First-principles data

crystal & space group & theory & result \\
\hline
barium ytterbium rhenium oxide Ba2YbReO6 & Fm-3m & r2SCAN meta-GGA & Fermi-level density of states 0.52 per eV per atom \\
scandium indium chromium oxide ScInCrO6 & Fmm2 & r2SCAN meta-GGA & volume 12.0 Å³/atom \\